Simulation summary

Q: What does r2SCAN+rVV10 give for CsCuUTe4 in P21/m?
A: The Cu–Te nearest-neighbor distance is 2.53 angstrom, the U–Te nearest-neighbor distance is 2.96 angstrom and the Cs–Te nearest-neighbor distance is 3.65 angstrom.

Q: What does r2SCAN+rVV10 give for ZnSbO₂Cl in #11?
A: The energy separation to the next conduction band at the CBM is 0.93 eV, the minimum energy spacing between the highest and second-highest valence bands near the band edge is 0.64 eV, the smallest principal effective mass of holes is 0.73 mₑ, the maximum eigenvalue of the hole effective-mass tensor is 4.64 mₑ, the magnitude of the exchange splitting of the valence band edge is 0.00 eV and the splitting between the top two valence bands at the VBM is 0.92 eV.